Simulation summary

Crystal  Symmetry  Method  Magnetization M [μB/atom]
Sr2Mn2O5  Pbam  r²SCAN  0.0